Calculated properties

| crystal | space group | case | functional | maximum host-atom displacement Δr_max [angstrom] |
|---|---|---|---|---|
| La4Si3 | I-43d | neutral N at an interstitial site, supercell size: 28 atoms | r2SCAN meta-GGA | 0.532 |
| Ta3Nb2N5 | P-6m2 | neutral N self-interstitial, supercell size: 40 atoms | r2SCAN meta-GGA | 0.652 |
| TlSbSe2 | P1 | neutral vacant Se site (site 3 of 4), supercell size: 32 atoms | GGA-PBEsol | 0.457 |